First-principles data

[r2SCAN] Cu12Pd3Ni (P4/mmm): unit cell volume = 193.1 Å³, number of formula units Z = 1, volume per atom = 12.07 Å³
[LDA] Cs2Na2Mg4As3P (I4mm): unit cell volume (24 atoms) = 641.4 Å³
[r2SCAN+D3(BJ)-ATM] Cu5S2SeTe2 (R3m): unit cell volume (hexagonal axes) = 608.1 Å³, number of formula units Z = 3, volume per atom = 20.27 Å³
[Stillinger-Weber (force field)] zinc-blende ZnS (F-43m): unit cell volume = 158.0 Å³, number of formula units Z = 4, volume per atom = 19.75 Å³
[SOGGA] ZrHfC2 (P-6m2): unit cell volume = 198.2 Å³, number of formula units Z = 4
[PET-OMat-S (machine-learned potential)] ZrCu4Zn (F-43m): unit cell volume = 333.3 Å³, number of formula units Z = 4
[PBEsol] Cd3SeTe2 (I4/mmm): unit cell volume = 307.0 Å³, number of formula units Z = 2
[PBEsol] B3Al5As3Sb5 (R3m): unit cell volume (hexagonal axes) = 1087 Å³, number of atoms in the cell = 48
[r2SCAN] Au2Mo3V3 (R32): unit cell volume (hexagonal axes) = 364.3 Å³, number of formula units Z = 3
[vdW-DF2] LaB6 (Pm-3m): unit cell volume (Z = 1) = 73.78 Å³
[PBE] BiIn (P4/nmm): unit cell volume = 126.0 Å³, number of atoms in the cell = 4, volume per atom = 31.51 Å³
[PBEsol+D3] AlCuSe2 (R-3m): unit cell volume (hexagonal axes, Z = 3) = 256.8 Å³, volume per atom = 21.40 Å³
[PBEsol] ordered In0.5Al0.5N (P3m1): unit cell volume (8 atoms) = 103.2 Å³, volume per atom = 12.90 Å³
[HSE06] orthorhombic ScLaO3: unit cell volume (Z = 4) = 265.0 Å³
[PET-OMat-S (machine-learned potential)] AlNiCoTi (P42/mmc): unit cell volume = 101.2 Å³, number of atoms in the cell = 8
[r2SCAN] Al2CaO4 (I-4): unit cell volume = 190.7 Å³, number of formula units Z = 2